Computed values

r²SCAN gives the La-Ru-Ag compound La2RuAg (space group P2/m) an average Bader volume of La of 23.0 Å^3, an average Bader volume of Ru of 26.2 Å^3 and an average Bader volume of Ag of 29.1 Å^3.
HSE gives BeCuLiS4Sn (space group Pc) a formation enthalpy of -0.84 eV/atom.
r²SCAN predicts that ordered PbCd3Se2Te1.5S0.5 (space group Fmm2) has a formation enthalpy of -0.58 eV/atom.
r²SCAN gives yttrium scandium selenide (Y4ScSe5) (space group I4/m) an abs. cross section per particle volume (small sphere in water, 400–700 nm) of 51 μm²/μm³ and an abs. cross section per particle volume (small sphere in water, 700–1350 nm) of 6.1 μm²/μm³.
r²SCAN gives MoFeCo6 (space group P4/mmm) a formation enthalpy of 0.13 eV/atom.
r²SCAN+U predicts that CoCs3O5Rb3Zn (space group Cm) has a formation enthalpy of -1.36 eV/atom.
r²SCAN+rVV10 predicts that a cubic KCl(100)/rhombohedral IrF3(10-11) junction has an ideal work of separation of 0.879 J/m2, a shortest nearest-neighbor distance across the interface of 2.26 Å and an interfacial dipole of -1.64 eV.
r²SCAN predicts that a (0001) slab of lithium samarium sulfide (LiSmS2) (space group R-3m) (remark: 4f levels left out) has a valence band maximum below the vacuum level of 5.10 eV.
r²SCAN predicts that Bi2Se2Te (space group I4/mmm) has a theoretical density of 7.613 g/cm3, an average distance from each atom to its closest neighbor of 3.053 Å, a unit-cell edge length a of 4.819 Å, a unit cell dimension c of 13.22 Å and a mean distance between the selenium site and the 4 closest atoms of 2.856 Å. Experimentally, Bi2Se2Te (skippenite, R-3m) has a density of 7.94 g/cm³ (calculated from X-ray cell).
PBEsol+DMFT at 600 K predicts that Sr3Fe2O5 (space group Immm) has a share of the density of states projected onto magnetic ions at the poorer edge of that gap of 73 %.
r²SCAN predicts that tantalum cobalt silicide (Ta4CoSi) (space group P4/mcc) has an abs. cross section per particle volume (small sphere in water, 400–700 nm) of 10 μm²/μm³ and an abs. cross section per particle volume (small sphere in water, 700–1350 nm) of 4.1 μm²/μm³.
r²SCAN+rVV10 gives Fm-3m CoSi2(111) on P-43m Cu3NbSe4(110) (remark: this method failed a lab check: work of separation) an ideal work of separation of 0.97 J/m2.
HSE06 + spin-orbit coupling gives free carriers (electrons) in ordered Ba0.5Sr0.5SeO4 (space group R-3) a Seebeck coefficient (1e+18 cm⁻³ doping, 600 K) of -498 μV K⁻¹, a Seebeck coefficient (1e+19 cm⁻³ doping, 600 K) of -303 μV K⁻¹ and a Seebeck coefficient (1e+20 cm⁻³ doping, 600 K) of -128 μV K⁻¹.
r²SCAN gives AsCdGePSn (space group P1) a bulk modulus B of 58 GPa.
r²SCAN with HSE06 band edges gives the nitrogen vacancy in magnesium titanium nitride (Mg4TiN4) (space group P-1) (site 2i at 0.34 0.32 0.53) a no-phonon line energy for electron trapping by the defect in charge state +2 of 1.47 eV, a lattice reorganization energy λ (e⁻ capture, initial q = +2) of 0.48 eV, a mean phonon energy ħω for electron capture at q = +2 of 52 meV, a S (Huang–Rhys, lower bound) for e⁻ capture at q = +2 of 9.2, a classical barrier height Eb for radiationless electron capture at defect charge +2 of 0.51 eV and a free-to-bound emission peak (radiative electron capture, initial q = +2) of 0.99 eV.
r²SCAN gives Zr4V4SiGe3 (space group I4mm) an average volume per atom of 16.7 Å³/atom.
r²SCAN predicts that AlAs2In2P (space group P3m1) has a calculated VBM–CBM gap of 0.99 eV.
r²SCAN+rVV10 gives gallium bismuth arsenide (Ga2BiAs) (space group P-4m2) a second-order elastic constant C11 of 108 GPa, a second-order elastic constant C12 of 20.8 GPa, a second-order elastic constant C13 of 40.6 GPa, a second-order elastic constant C33 of 89.5 GPa, a second-order elastic constant C44 of 40.0 GPa and a second-order elastic constant C66 of 22.9 GPa.
r²SCAN predicts that strontium palladium copper germanide (SrPdCuGe2) (space group I-4m2) has a relative increase in electrical resistivity with temperature at 300 K of 0.35 % per K, an electrical resistivity at 77 K of 4.6 μΩ-cm, a lowest 8 nm nanowire resistivity among the three axes at 300 K of 28 μΩ-cm, an electronic mean free path λ at T = 300 K weighted by contribution to the current of 5.8 nm, a τ_Drude (300 K) of 7.0 fs and an electronic thermal conductivity from the Wiedemann–Franz law at 300 K of 32 W/(m·K).
WC gives the Cu-In-Bi compound Cu2In3Bi (space group Fmm2) (remark: doubtful: it includes the strain energy of another functional's geometry) a formation enthalpy of 0.02 eV/atom.
HSE predicts that RbMnF4·H2O (space group C2/c) has a calculated VBM–CBM gap of 3.80 eV.
r²SCAN predicts that Ti4RhN2 (space group Cmcm) has a second-order elastic constant C11 of 428 GPa, a second-order elastic constant C12 of 150 GPa, a second-order elastic constant C13 of 117 GPa, a second-order elastic constant C22 of 379 GPa, a second-order elastic constant C23 of 149 GPa and a second-order elastic constant C33 of 365 GPa.
HSE predicts that FeO6Si2Zn (space group C2/c) has a calculated VBM–CBM gap of 3.18 eV.
r²SCAN+rVV10 gives CH3LaO7S (space group P43) a bulk modulus B of 47 GPa.
r²SCAN gives Zr7O11N2 (space group P1) a theoretical density of 5.96 g/cm3, a decomposition energy (negative if stable) of 36 meV atom⁻¹ and a cohesive energy of the solid of 7.40 eV/atom.
r²SCAN gives the Sr-Mg-In compound SrMg6In4 (space group P-6m2) a plasma frequency of 4.01 eV, a √⟨v_F²⟩ of 7.14 ×10⁵ m/s, a ρλ of 22.8 ×10⁻¹⁶ Ω m², a min. plasma freq. of 3.82 eV, an ωp,max of 4.37 eV and a resistivity × MFP along the best axis of 19.1 ×10⁻¹⁶ Ω m².
LAK gives RbCdYBrCl5 (space group P1) (remark: doubtful) a directional harmonic mean hole mass ⟨1/mh*⟩⁻¹ of 7.480 m0.
r²SCAN+U predicts that Fe6OF11 (space group Amm2) has an energy above the convex hull of 16 meV atom⁻¹ and a theoretical density of 4.31 g/cm3.
r²SCAN with HSE06 band edges predicts that Be on Ge's site in BeGeP2 (space group I-42d) (remark: further charges may be stable) has an unpaired-spin count for q = -1 of 1 and an unpaired-spin count for q = -2 of 0.00.
r²SCAN shifted to the HSE06 gap gives RuSSe (space group Fdd2) a calculated E_onset − Eg of 0.63 eV, an absorption threshold for vertical transitions at α = 10 μm⁻¹ of 2.29 eV, a linear absorption coefficient (direct transitions, 589 nm) of 2.2 per μm and a η_max of an ideal 0.5 μm thick solar cell (direct transitions only) of 13.8 %.
r²SCAN gives the Ru-Pd-Zn compound RuPd4Zn5 (space group Pmmm) a shear modulus of 59.6 GPa, a modulus of elasticity in tension of 160 GPa, a transverse contraction ratio of 0.34, a theoretical density of 10.3 g/cm3, a bulk modulus (K) of 167 GPa and a universal elastic anisotropy index of 2.0.
r²SCAN + spin-orbit coupling predicts that orthorhombic Sb2Se3 (remark: The undoped crystal's own electrons and holes change the coefficient by 10 μV/K or more up to 10¹⁸ per cm³ at 900 K, and the second set's often at heavier doping and lower temperature too. Those values hang on the gap, and on giving electrons and holes the same relaxation time. r2SCAN usually makes a gap too narrow. HSE06 gives these bands a gap of 1.31 eV) has an undoped Seebeck coefficient α at 600 K (scattering rate ∝ DOS) of -665 μV K⁻¹ and an undoped Seebeck coefficient α at 900 K (scattering rate ∝ DOS) of -459 μV K⁻¹.